Computed values

With DFT-r2SCAN, we obtain for Th3Sc5Cs2As4Te6 [R-3m] a volume of the conventional unit cell (hexagonal axes, 60 atoms) of 1770 Å³.
With BLYP, we obtain for Al2AgS4 [P-42m] a unit cell volume (7 atoms) of 167.6 Å³.
Calculations on Ta2WMo [Fm-3m] with PET-MAD-S 1.6 (machine-learned potential) yield a cell volume of 269.4 Å³, a number of formula units Z of 4 and a volume per atom of 16.83 Å³.
Calculations on MgHgSeS [P3m1] with r²SCAN+rVV10 yield a unit-cell volume (4 atoms) of 103.1 Å³.
Calculations on SnGaNi2Fe4 [P-4m2] with SevenNet-l3i5 (machine-learned potential) (remark: doubtful: it relaxed to a cell whose proportions differ from the given one's by over 8%) yield a unit cell volume (8 atoms) of 101.1 Å³.
With revPBE+D3, we obtain for potassium enneahydridorhenate [P-62m] a cell volume V (Z = 3) of 418.7 Å³ and a volume per atom of 11.63 Å³.
Calculations on AcZrNbO6 [Pna21] with PBE0 yield a conventional cell volume of 500.0 Å³ and a number of atoms in the cell of 36.
With DFT-PBEsol, we obtain for Y3C2S [P63/mmc] a cell volume V (Z = 2) of 211.9 Å³ and a volume per atom of 17.66 Å³.